DFT results

When BaClF2ISr (Pm, No. 6) is calculated with PBE+D3(BJ), the unit cell volume (Z = 2) is 303.1 Å³ and the volume per atom is 25.26 Å³.